[r2SCAN] TiGeSb (#129): high-energy cut-off of the phonon spectrum = 33 meV
[r2SCAN] Th2N2Se (#164), at a temperature of 600 K: median free path of the heat carriers = 27 nm, median group velocity v_g of the heat carriers = 2.1 km s⁻¹, median τ of heat-carrying phonons = 13 ps
[r2SCAN+rVV10] C23H29O4P (#1): energy separation between the two highest valence bands = 0.02 eV
[r2SCAN] Ba3Si23 (#223): Ba 5d contribution to N(E_F) in states per eV per Ba atom = 0.96, Si 3p contribution to N(E_F) in states per eV per Si atom = 0.30
[r2SCAN] Ti2TaTl (Cmcm), (100) surface: electron work function = 3.3 eV
[r2SCAN] SmNbN2(103) surface (#62): electron work function = 2.6 eV
[r2SCAN+U] K3CeV2O8 (#164): E_f = -2.7 eV per atom
[r2SCAN+rVV10] cubic La2O3(110) on a cubic Cu3TaS4(110) substrate: shortest film–substrate distance = 1.87 Å
[r2SCAN] Pd4Ag3Au (#139): V/N = 16 Å^3/atom
[r2SCAN+U] Sr2CoPdO6 (#2): Sr 4d contribution to N(E_F) in states per eV per Sr atom = 0.10, Co 3d contribution to N(E_F) in states per eV per Co atom = 0.24, Pd 4d contribution to N(E_F) in states per eV per Pd atom = 1.71, O 2p contribution to N(E_F) in states per eV per O atom = 0.88
[r2SCAN] TiPd6Cu (#123): stiffness coefficient c11 = 283 GPa, stiffness coefficient c12 = 106 GPa, stiffness coefficient c13 = 166 GPa, stiffness coefficient c33 = 234 GPa, stiffness coefficient c44 = 100 GPa, stiffness coefficient c66 = 34.5 GPa
[r2SCAN] InCrO3 (#161): calculated min. direct gap = 2.08 eV
[r2SCAN] Y8Co5 (#14): density of states at the Fermi level = 0.76 per eV per atom
[r2SCAN] Ba3Ir2O9 (P63/mmc), (0001) surface: surface ionisation energy = 4.9 eV
[PET-OMat-S (machine-learned potential)] Y2FeAl4Ge2 (#139), neutral germanium-on-aluminum antisite, 36-atom supercell, referenced to the pure elements: E_f = 0.3 eV
[r2SCAN] Na3LiPb2O6 (#12): hole band mass in a direction inclined at 2° to [100] = 2.8 m0, hole effective mass along b = 3.2 m0, hole effective mass m_h* at 2° from the (001) normal = 12 m0